DFT results

ZrTiSn2Se2 (space group P4mm); PET-MAD-S 1.6 (machine-learned potential); bulk modulus: 99 GPa
MnFeCo3Ni3 (space group Cmmm); PBEsol+DMFT; largest screened d-shell local moment in the paramagnetic phase: 2.873 μB; maximum equal-time d-shell moment: 3.222 μB
Zr5Ta (space group Cm); r2SCAN; density of states at the Fermi level with spin-orbit coupling: 0.97 per eV per atom; cohesive energy with SOC: 5.80 eV/atom
CaRh4In3 (space group P4/mmm); r2SCAN; Drude plasma energy ħΩ_p: 3.85 eV; square root of the mean-square Fermi velocity: 7.82 ×10⁵ m/s; product of electrical resistivity ρ and carrier mean free path λ: 27.4 ×10⁻¹⁶ Ω m²; minimum plasma frequency: 3.51 eV; ħω_p (max): 4.01 eV; ρλ product along the best axis: 26.1 ×10⁻¹⁶ Ω m²